We ran r²SCAN on AlInO3 in P63/mmc and found that its lowest ω<sub>opt</sub>(Γ) (< 0 if imaginary) is -164.7 cm⁻¹.

We ran HSE06 on tetragonal SrAl<sub>2</sub>S<sub>4</sub> in I422 (-0.8% biaxial strain in the (110) plane) and found that its lowest ω<sub>opt</sub>(Γ) (< 0 if imaginary) is 61.57 cm⁻¹.

We ran HSE06 on tetragonal PdAuIn<sub>4</sub> in P4/mmm and found that its lowest ω<sub>opt</sub>(Γ) (< 0 if imaginary) is 69.05 cm⁻¹.

We ran EAM (force field) on hexagonal Zr<sub>5</sub>Ta in P-62m and found that its lowest ω<sub>opt</sub>(Γ) (< 0 if imaginary) is 72.97 cm⁻¹.

We ran GGA-PBEsol on Pd2In3 in P-3m1 and found that its lowest ω<sub>opt</sub>(Γ) (< 0 if imaginary) is 91.15 cm⁻¹.

We ran PET-OMAD-S (machine-learned potential) on CaMgS2 in P4/mmm and found that its lowest ω<sub>opt</sub>(Γ) (< 0 if imaginary) is 112.7 cm⁻¹.

When AcSBr in P4/nmm (+1.2% uniaxial strain along [001]) is calculated with GGA-PBEsol, the lowest ω<sub>opt</sub>(Γ) (< 0 if imaginary) is 61.60 cm⁻¹, the average high-frequency dielectric constant is 5.002, the orientationally averaged refractive index in the long-wavelength limit is 2.236 and the birefringence (n<sub>e</sub> − n<sub>o</sub>) is -0.093.

We ran LDA on orthorhombic Pb<sub>3</sub>ZnSe<sub>2</sub>Te<sub>2</sub> in Amm2 and found that its lowest ω<sub>opt</sub>(Γ) (< 0 if imaginary) is 28.85 cm⁻¹.

When monoclinic Co<sub>8</sub>SnGe in C2/m is calculated with GGA-PBEsol, the lowest ω<sub>opt</sub>(Γ) (< 0 if imaginary) is 80.47 cm⁻¹.

We ran r²SCAN on orthorhombic ScInSnAl in Pmmm and found that its lowest ω<sub>opt</sub>(Γ) (< 0 if imaginary) is 48.60 cm⁻¹.

We ran PET-OMat-S (machine-learned potential) on tetragonal Cd<sub>2</sub>SeTe in I-42d and found that its lowest ω<sub>opt</sub>(Γ) (< 0 if imaginary) is 38.58 cm⁻¹.

We ran HSE06 on orthorhombic V<sub>5</sub>Co in Cmmm and found that its lowest ω<sub>opt</sub>(Γ) (< 0 if imaginary) is 153.1 cm⁻¹.

When tetragonal Zr<sub>6</sub>Zn<sub>2</sub>AlIn<sub>3</sub> in I4mm (on the lattice of Ti6Zn2AlIn3) is calculated with PET-OMAD-S (machine-learned potential), the lowest ω<sub>opt</sub>(Γ) (< 0 if imaginary) is 101.5 cm⁻¹.

We ran PET-OMat-S (machine-learned potential) on orthorhombic Sc<sub>2</sub>InN<sub>3</sub> in Immm (at 5 GPa) and found that its lowest ω<sub>opt</sub>(Γ) (< 0 if imaginary) is 146.2 cm⁻¹, its average κ<sub>L</sub> at 300 K is 14.56 W/m-K and its orientation-averaged phonon thermal conductivity at 300 K for isotopically pure material is 14.57 W/m-K.

We ran HISS on D03 Fe<sub>3</sub>Ga in Fm-3m (remark: doubtful: the result may have an error that comes from the set-up or the analysis) and found that its lowest ω<sub>opt</sub>(Γ) (< 0 if imaginary) is -357.2 cm⁻¹.

We ran r²SCAN on tetragonal Ba<sub>2</sub>Cd<sub>2</sub>As<sub>2</sub>O in I4/mmm (on the lattice of Ba2Mg2As2O) and found that its lowest ω<sub>opt</sub>(Γ) (< 0 if imaginary) is 47.97 cm⁻¹.